Calculated properties

Calculations on rhombohedral InBO<sub>3</sub> (10-14) on a M-LiTa<sub>3</sub>O<sub>8</sub> (110) substrate with r2SCAN+rVV10 with HSE06 band edges yield a valence band offset of the film with respect to the substrate of 1.02 eV and a conduction band offset of the film with respect to the substrate of 0.874 eV.
With r2SCAN+rVV10 with HSE06 band edges, we obtain for tetragonal BPO<sub>4</sub> (100) on a tetragonal Ga<sub>2</sub>AsP (112) [zincblende (110)] substrate a valence band offset of the film with respect to the substrate of -6.34 eV and a conduction band offset of the film with respect to the substrate of 1.54 eV.
With r2SCAN+rVV10 with HSE06 band edges, we obtain for cubic NaF (100) on a ferroelectric orthorhombic HfO<sub>2</sub> (100) substrate a valence band offset of the film with respect to the substrate of -2.19 eV and a conduction band offset of the film with respect to the substrate of 0.603 eV.
With r2SCAN+rVV10 with HSE06 band edges, we obtain for cubic TiCoSb (110) on a cubic BAs (110) substrate a valence band offset of the film with respect to the substrate of -0.48 eV and a conduction band offset of the film with respect to the substrate of -0.83 eV.
Calculations on C2/c Bi2Se3O10(100) on Pnma BiCuS2(100) with r2SCAN+rVV10 with HSE06 band edges yield a valence band offset of the film with respect to the substrate of -2.99 eV.
With r2SCAN+rVV10 with HSE06 band edges, we obtain for hexagonal Al<sub>5</sub>C<sub>3</sub>N (0001) on a tetragonal ThOTe (001) substrate a valence band offset of the film with respect to the substrate of 0.0773 eV and a conduction band offset of the film with respect to the substrate of 1.84 eV.
With r2SCAN+rVV10 with HSE06 band edges, we obtain for Pnma SrIn2O4(001) on P42/mnm SnO2(100) a valence band offset of the film with respect to the substrate of 1.13 eV and a conduction band offset of the film with respect to the substrate of 1.77 eV.
With r2SCAN+rVV10 with HSE06 band edges, we obtain for P63/mmc InSe(0001) on P-3m1 La2O3(0001), fit 3 a valence band offset of the film with respect to the substrate of 0.752 eV and a conduction band offset of the film with respect to the substrate of -3.40 eV.
Calculations on hexagonal MoSe<sub>2</sub> (0001) on a monoclinic PbTi<sub>3</sub>O<sub>7</sub> (001) substrate with r2SCAN+rVV10 with HSE06 band edges yield a valence band offset of the film with respect to the substrate of 1.71 eV and a conduction band offset of the film with respect to the substrate of -0.178 eV.
Calculations on rhombohedral LaAlO<sub>3</sub> (10-14) on an orthorhombic LaFeO<sub>3</sub> (100) substrate with r2SCAN+rVV10 with HSE06 band edges yield a valence band offset of the film with respect to the substrate of -0.869 eV and a conduction band offset of the film with respect to the substrate of 0.717 eV.
Calculations on γ-Bi<sub>2</sub>MoO<sub>6</sub> (110) on an orthorhombic Bi<sub>2</sub>GeO<sub>5</sub> (110) substrate with r2SCAN+rVV10 with HSE06 band edges yield a valence band offset of the film with respect to the substrate of 0.0159 eV and a conduction band offset of the film with respect to the substrate of -0.470 eV.
With r2SCAN+rVV10 with HSE06 band edges, we obtain for cubic ZnGa<sub>2</sub>O<sub>4</sub> (100) on an orthorhombic Sr<sub>3</sub>Sn<sub>2</sub>O<sub>7</sub> (100) substrate a valence band offset of the film with respect to the substrate of -2.78 eV and a conduction band offset of the film with respect to the substrate of -2.49 eV.
Calculations on cubic Ba<sub>2</sub>MgWO<sub>6</sub> (110) on an orthorhombic CsS (011) substrate with r2SCAN+rVV10 with HSE06 band edges yield a valence band offset of the film with respect to the substrate of -2.40 eV and a conduction band offset of the film with respect to the substrate of -0.81 eV.
Calculations on Pm-3m PbTiO3(110) on Pnma LaGaO3(100) with r2SCAN+rVV10 with HSE06 band edges yield a valence band offset of the film with respect to the substrate of 0.92 eV and a conduction band offset of the film with respect to the substrate of -1.88 eV.
With r2SCAN+rVV10 with HSE06 band edges, we obtain for rhombohedral CrBr<sub>3</sub> (0001) on a hexagonal MoTe<sub>2</sub> (0001) substrate a valence band offset of the film with respect to the substrate of -2.23 eV and a conduction band offset of the film with respect to the substrate of -0.434 eV.
Calculations on hexagonal WS<sub>2</sub> (0001) on a rhombohedral Bi<sub>2</sub>GeTe<sub>4</sub> (0001) substrate with r2SCAN+rVV10 with HSE06 band edges yield a valence band offset of the film with respect to the substrate of -0.39 eV.
Calculations on tetragonal CdGeAs<sub>2</sub> (110) on a tetragonal AlInAs<sub>2</sub> (100) [zincblende (110)] substrate with r2SCAN+rVV10 with HSE06 band edges (remark: not checked against measurements) yield a valence band offset of the film with respect to the substrate of 0.25 eV and a conduction band offset of the film with respect to the substrate of -0.70 eV.
Calculations on rhombohedral RbNdSe<sub>2</sub> (10-14) on a hexagonal MoTe<sub>2</sub> (0001) substrate with r2SCAN+rVV10 with HSE06 band edges (remark: 4f levels left out) yield a valence band offset of the film with respect to the substrate of -0.0141 eV and a conduction band offset of the film with respect to the substrate of 1.29 eV.
Calculations on tetragonal MgAs<sub>4</sub> (101) on a hexagonal ZnO (11-20) substrate, coincidence cell 2 with r2SCAN+rVV10 with HSE06 band edges yield a valence band offset of the film with respect to the substrate of 1.94 eV and a conduction band offset of the film with respect to the substrate of 0.821 eV.
Calculations on chalcopyrite MgGeAs<sub>2</sub> (001) on a tetragonal BiOF (001) substrate with r2SCAN+rVV10 with HSE06 band edges yield a valence band offset of the film with respect to the substrate of 3.08 eV and a conduction band offset of the film with respect to the substrate of 0.385 eV.
Calculations on tetragonal Rb<sub>2</sub>HgO<sub>2</sub> (001) on a tetragonal BaTiO<sub>3</sub> (100) substrate, coincidence cell 2 with r2SCAN+rVV10 with HSE06 band edges yield a valence band offset of the film with respect to the substrate of 2.53 eV and a conduction band offset of the film with respect to the substrate of 2.64 eV.
With r2SCAN+rVV10 with HSE06 band edges, we obtain for tetragonal GeO<sub>2</sub> (100) on an orthorhombic BaGeO<sub>3</sub> (001) substrate a valence band offset of the film with respect to the substrate of 0.70 eV and a conduction band offset of the film with respect to the substrate of -1.05 eV.
Calculations on trigonal La<sub>2</sub>O<sub>3</sub> (0001) on a CaFe2O4-type SrIn<sub>2</sub>O<sub>4</sub> (001) substrate with r2SCAN+rVV10 with HSE06 band edges yield a valence band offset of the film with respect to the substrate of 0.850 eV and a conduction band offset of the film with respect to the substrate of 2.64 eV.
Calculations on Fm-3m HfO2(110) on Pnma Sr3GeO(100) with r2SCAN+rVV10 with HSE06 band edges yield a valence band offset of the film with respect to the substrate of -4.45 eV and a conduction band offset of the film with respect to the substrate of 0.328 eV.